Calculated properties

Within mBJ, tetragonal ScLi2BS4 (space group I-4, #82) is found to have a calculated minimum direct band gap of 3.413 eV.
Within r2SCAN, MgCdSi2As4 (space group I-4) is found to have a highest infrared-active longitudinal optical mode frequency of 407 1/cm.